Computed values

Crystal  Space group  System  Functional  Remark  Result
Ca2Mg(BO3)2  R-3m, No. 166  -  r2SCAN  -  me* in the ab plane 0.79 m_e; electron effective mass along c 0.44 m_e
Y2Sc3Ir2  C2/m, No. 12  -  r2SCAN  -  average Bader volume of Y 19.5 Å^3; average Bader volume of Sc 16.1 Å^3; average Bader volume of Ir 37.1 Å^3
CoTi3Sn2(PO4)6  P1, No. 1  -  r2SCAN+U  -  formation energy relative to the convex hull 5 meV per atom; theoretical density 3.57 g/cm^3; ΔEf with SOC -2.562 eV/atom
MAX-phase Ti2GaC  -  platinum-on-gallium substitution, 1 in 8  optB88-vdW  doubtful: it includes the strain energy of another functional's geometry  substitutional energy 0.01 eV
4H-SiC channel with a Zn0.7Sc0.3O1.15 dielectric  -  -  r2SCAN with hybrid band edges  a learned potential made the glass  hole injection barrier 1.868 eV
SmNi2P2  I4/mmm  -  r2SCAN  -  ε2 at 0.5 eV excluding the intraband (Drude) term 18; ε2 at 0.75 eV excluding the intraband (Drude) term 26; ε2 at 1 eV excluding the intraband (Drude) term 34; ε2 at 1.25 eV excluding the intraband (Drude) term 25; ε2 at 1.5 eV excluding the intraband (Drude) term 19; ε2 at 2 eV excluding the intraband (Drude) term 14
Sr2GaBiSb  Pmmn  -  r2SCAN+rVV10  -  G 16.7 GPa; E 42.8 GPa; Poisson's ratio 0.28; theoretical density 5.71 g/cm^3; bulk modulus B 32.8 GPa; universal anisotropy index (5G_V/GR + KV/KR − 6) 0.45
RuPd2Pt6  Immm, No. 71  -  r2SCAN  doubtful: the run may have ended in a false, metastable or unconverged electronic or spin state  E_form 0.02 eV/atom
FrEuCl3  P4/mbm, No. 127  -  r2SCAN+rVV10  -  Eu–Cl nearest-neighbor distance 2.81 Å; Fr–Cl nearest-neighbor distance 3.64 Å
La2Cu5Al5  Pmmm  -  r2SCAN  -  elastic constant C11 196 GPa; elastic constant C12 56.7 GPa; elastic constant C13 67.4 GPa; elastic constant C22 168 GPa; elastic constant C23 69.0 GPa; elastic constant C33 158 GPa
cubic BaNbO3  -  -2% biaxial strain in the (110) plane  PET-OMAD-S (machine-learned potential)  -  strain energy 11.09 meV per atom; ⟨σ∥⟩ (tension positive) -6.784 GPa
Sc8Si4TeSe3  R-3m, No. 166  -  r2SCAN  -  arithmetic mean of the Voigt and Reuss shear moduli 47.10 GPa; Young's modulus E in the Hill approximation 117.3 GPa; elastic modulus C11 131.7 GPa; elastic modulus C12 44.02 GPa; elastic modulus C13 51.45 GPa; elastic modulus C33 134.3 GPa